{"compound": "Sn4PbSeTe4", "space_group": "Cm, No. 8", "method": "r²SCAN", "Pb–neighbour distance averaged over the 6 closest atoms [Å]": 3.224, "Sn–neighbour distance averaged over the 6 closest atoms [Å]": 3.191}